First-principles data

r2SCAN+rVV10 shifted to the HSE06 gap gives RbAgSeCl6 (P312) a zero-frequency electronic refractive index of 1.98, an ε∞ of 3.93, a 589 nm refractive index of 2.09, a zero-frequency electronic birefringence Δn(0) of 0.068, a double refraction for 589 nm light of 0.103 and an Abbe's number of 11.
r²SCAN predicts that Sr2RuIrSi2 (P-4m2, tetragonal) has a Ru 4d orbital occupancy per atom of 7.7, a ruthenium 4d band centre (filled states only, Fermi level at zero) of -2.57 eV, an Ir 5d orbital occupancy per atom of 8.2, an iridium 5d band centre (filled states only, Fermi level at zero) of -3.42 eV, a Si 3p orbital occupancy per atom of 3.1 and a silicon 3p band centre (filled states only, Fermi level at zero) of -3.32 eV.
r²SCAN gives Y5Zn2 (C2/c, monoclinic) a density of electronic states at εF of 0.65 per eV per atom.
r2SCAN+SOC predicts that NbCo7 (Fm-3m, cubic) has a niobium orbital moment m_orb for S ∥ a of -0.010 μB.
r²SCAN predicts that Mo2Ir3B5(010) (Imm2, orthorhombic) (terminated by half a plane of IrB, with Ir beneath) has a WF of 4.90 eV.
HSE06 gives the (11-20) surface of Ca2Au2AsSb (P3m1) (4.5 Å film) a calculated Eg of 1.08 eV.
vdW-DF2 predicts that rock-salt LiCl has a bulk elastic modulus of 33 GPa. In experiments on it, the bulk modulus is 29.8 GPa (rocksalt, 298 K, isothermal, from compiled compressibilities).
PBEsol+SOC predicts that CaIrSn2 (Cmcm) has a resistivity ρa at T = 300 K of 19 μΩ cm, a ρ (I ∥ b) at 300 K of 41 μΩ cm and a resistivity parallel to c at 300 K of 32 μΩ cm.